Computed values

## Zr2Pd2Sn (P4/mbm)
MS-PBEl results
remark: doubtful: it includes the strain energy of another functional's geometry
energy of formation: -0.80 eV per atom

## Sr2PtZnN (P2_1/m)
r²SCAN results
nearest neighbours (Zn–N): 1.89 Å
nearest neighbours (Pt–Zn): 2.46 Å
nearest neighbours (Sr–N): 2.50 Å